Simulation summary

According to r2SCAN meta-GGA, Ca5GeSi2 (I4/mcm) has a magnetic moment of 0.00 μB/formula unit.

At the r2SCAN meta-GGA level, CrB-type tungsten monoboride shows a magnetic moment of 0.00 μB per formula unit.

At the r2SCAN meta-GGA level, TiNi12Si3 (Im-3m) shows a net magnetic moment of 0.00 μB per formula unit.

According to r2SCAN meta-GGA, FeCoAs (F-43m) has a magnetic moment per formula unit of 4.00 μB.

According to r2SCAN meta-GGA, NiIrWO6 (Cmm2) has a magnetic moment per formula unit of 0.00 μB.

At the PBEsol+SOC level, cubic CaVO3 (Pm-3m) shows a net magnetic moment of 0.28 μB/formula unit.

According to r²SCAN+U, V4O5(PO4)2 (P1) has a magnetic moment of 4.00 μB per formula unit.

According to DFT (PBE), NaMn2F6 (P-1) has a net moment per formula unit of 0.00 μB.

According to optB88-vdW+SOC, ScNb4Fe5 (P4/mmm) (remark: another spin order may be lower) has a magnetic moment of 2.93 μB/formula unit.

According to r2SCAN meta-GGA, Al2Zr2P2F7 (I4/mmm) has a total spin moment of 0.00 μB/formula unit.

At the r2SCAN meta-GGA level, Rb2ZrAs2 (Ibam) shows a total spin moment of 0.00 μB per formula unit.

At the r²SCAN+rVV10 level, Na3MoCl6 (sodium hexachloromolybdate(III)) (P6_3/mcm) shows a net magnetic moment of 0.00 μB per formula unit.

According to DFT (PBE), CsCl-type iron monoaluminide (remark: other calculations of this phase find no net moment) has a net moment of 0.72 μB per formula unit.

At the r²SCAN+rVV10 level, Zn2PCl (I-42d) shows a net magnetic moment per formula unit of 0.00 μB.

According to r2SCAN meta-GGA, CuHg2GaO4 (P2/m) has a total spin moment of 0.00 μB/formula unit.

According to r2SCAN meta-GGA, Rb2Pd3Se4 (Fddd) has a magnetic moment of 0.00 μB per formula unit.